{"formula": "rhombohedral Li7UO6", "sg": "#146", "xc": "r²SCAN+U", "Li-projected mean phonon frequency [cm^-1]": 423, "U-projected mean phonon frequency [cm^-1]": 149, "O-projected mean phonon frequency [cm^-1]": 381}
{"formula": "orthorhombic SrYGa3", "sg": "#63", "xc": "r2SCAN", "minimum Ga–Ga interatomic distance [angstrom]": 2.41, "minimum Sr–Ga interatomic distance [angstrom]": 3.21, "minimum Y–Ga interatomic distance [angstrom]": 3.21}
{"formula": "NaScTe2", "sg": "P63/mmc", "xc": "r2SCAN", "mass per unit volume [g/cc]": 4.553, "mean nearest-neighbour distance [angstrom]": 3.024, "cell length a [angstrom]": 4.220, "c-axis lattice parameter [angstrom]": 15.28, "mean distance between the sodium site and the 6 closest atoms [angstrom]": 3.259}
{"formula": "Rb2Mg2InCl7", "sg": "I4/mmm", "xc": "r²SCAN+rVV10", "average QTAIM charge of Rb [e]": 0.87, "average QTAIM charge of Mg [e]": 1.74, "average QTAIM charge of In [e]": 0.84, "average QTAIM charge of Cl [e]": -0.87}
{"formula": "(NF3)(CF4)", "sg": "R3m", "xc": "HSE06+D3", "mean atomic volume [Å^3/atom]": 17.3}
{"formula": "PtAgRu6", "sg": "P2/m", "xc": "HSE06", "bulk modulus B [GPa]": 282}
{"formula": "Mn6ZnGe6", "sg": "P6/mmm", "xc": "r2SCAN", "minimum Mn–Ge interatomic distance [angstrom]": 2.52, "minimum Zn–Ge interatomic distance [angstrom]": 2.54}
{"formula": "Pt(SO4)2", "sg": "C2/m", "case": "at 600 K", "xc": "r²SCAN+rVV10", "constant-volume volumetric heat capacity ρc_v [MJ/(m³ K)]": 2.75}